{"formula": "Cd3Be2Se5", "sg": "Imm2", "xc": "DFT-PBEsol", "theoretical bandgap energy [eV]": 1.2}